Calculated properties

Within r2SCAN+rVV10, Sc5W3IrHg (R3m) is found to have a volume of the conventional unit cell (hexagonal axes, 30 atoms) of 549.9 Å³. Within GGA-PBEsol, zinc blende ScN (F-43m) is found to have a volume of the conventional unit cell of 113.4 Å³ and a number of formula units Z of 4. PtPdNi2 (R3m) was studied in GGA-PBE, where its volume of the conventional unit cell (hexagonal axes) equals 161.6 Å³ and its number of atoms in the cell equals 12. ZrSc5Ru8In2 (P2/m) was studied in MACE-MPA-0 (machine-learned potential), where its volume of the conventional unit cell (Z = 1) equals 269.0 Å³.